Calculated properties

1. rhombohedral WScN3 [R3c], interstitial H atom: r2SCAN, against HSE06's band edges E_f(H_i⁺, E_F = E_VBM) -1.12 eV